VRh$_{8}$(100) slab (I4/mmm), 8.0 Å thin film; MS1; work function: 4.27 eV
cubic CaF$_{2}$(111)/tetragonal AgAuF$_{4}$(112) interface; r2SCAN+rVV10; ideal work of separation (W$_{sep}$): 0.632 J/m²; shortest distance across the interface: 2.29 angstrom; interfacial dipole energy: -0.934 eV